DFT results

DFT-r2SCAN predicts that Ba2 In1 O6 Sc1 (space group Fm-3m) (remark: metallic, and in good metals electrons carry most of the heat) has a Pugh ratio (K/G) of 2.44, a longitudinal wave speed c_L of 5.59 km s⁻¹, a shear-wave speed c_s of 2.87 km s⁻¹, a mean sound velocity v_m of 3.22 km s⁻¹, a θ_Debye of 390 K and a minimum lattice thermal conductivity of 1.0 W m⁻¹ K⁻¹.
r2SCAN+U+rVV10 gives Cl3 Co1 Rb1 (space group P6_3/mmc) a Pugh ratio (K/G) of 2.96, a longitudinal wave speed c_L of 3.20 km s⁻¹, a shear-wave speed c_s of 1.55 km s⁻¹, a mean sound velocity v_m of 1.74 km s⁻¹, a θ_Debye of 178 K and a minimum lattice thermal conductivity of 0.41 W m⁻¹ K⁻¹.